First-principles data

* Th3P4 (I-43d), evaluated at temperature T = 300 K: r2SCAN median free path of the heat carriers 37 nm, v_median of heat-carrying phonons 2.2 km/s, median lifetime of the phonons responsible for heat conduction 19 ps
* Nb6WSn (Pm-3): r2SCAN Nb 4d orbital occupancy per atom 4.3, normalized first moment of the occupied Nb 4d projected density of states about EF -1.99 eV, W 5d orbital occupancy per atom 4.8, normalized first moment of the occupied W 5d projected density of states about EF -2.05 eV, Sn 5s orbital occupancy per atom 1.2, normalized first moment of the occupied Sn 5s projected density of states about EF -8.60 eV
* Pd2AgGa8 (C2/m): r2SCAN theoretical Eg 0.00 eV
* ReGaGe (P4/nmm): r2SCAN+rVV10 with the gap of HSE06, with independent particles thin-film extinction coefficient (k) at λ = 193 nm 3.35, film refractive index at 193 nm 2.95, thickness giving an optical density (OD) of 3 at a wavelength of 193 nm 29 nm